Crystal; Symmetry; Theory; Result
Bi₂SrBa₃S; Immm; r2SCAN+rVV10; "mean Bader charge (Ba) 1.32 e; mean Bader charge (Sr) 1.41 e; mean Bader charge (Bi) -1.93 e; mean Bader charge (S) -1.50 e"
CuAu8Zn2; C2/m; r²SCAN; "mean Bader charge (Cu) 0.42 e; mean Bader charge (Au) -0.22 e; mean Bader charge (Zn) 0.69 e"
Ga₂Te₂Se; Cc; r2SCAN+rVV10; "mean Bader charge (Ga) 0.80 e; mean Bader charge (Te) -0.44 e; mean Bader charge (Se) -0.73 e"
CsNa3Pa4O12; Im-3; r²SCAN; "mean Bader charge (Cs) 0.80 e; mean Bader charge (Na) 0.89 e; mean Bader charge (Pa) 2.96 e; mean Bader charge (O) -1.28 e"
Sr2PaScBi4; P2/m; r2SCAN+rVV10; "mean Bader charge (Sr) 1.39 e; mean Bader charge (Pa) 1.65 e; mean Bader charge (Sc) 1.57 e; mean Bader charge (Bi) -1.50 e"
C14H20ClN; P21; r2SCAN+rVV10; "mean Bader charge (C) 0.04 e; mean Bader charge (H) 0.07 e; mean Bader charge (N) -1.04 e; mean Bader charge (Cl) -0.78 e"
Bi₂ZnBa₂; Cmc2₁; r2SCAN+rVV10; "mean Bader charge (Ba) 1.26 e; mean Bader charge (Zn) 0.09 e; mean Bader charge (Bi) -1.31 e"
MgNi3Ge2; P63/mmc; r²SCAN; "mean Bader charge (Mg) 1.63 e; mean Bader charge (Ni) -0.42 e; mean Bader charge (Ge) -0.18 e"